Computed values

Mn$_2$PCl in Cm
functional: MACE-MPA-0 (machine-learned potential)
remark: doubtful: it relaxed to a cell whose proportions differ from the given one's by over 8%
cell volume V: 143.5 Å³
number of formula units Z: 2

Mo$_3$Zr$_3$Si$_2$ in R32
functional: PET-OMAD-S (machine-learned potential)
unit cell volume (hexagonal axes): 397.3 Å³
number of formula units Z: 3
volume per atom: 16.55 Å³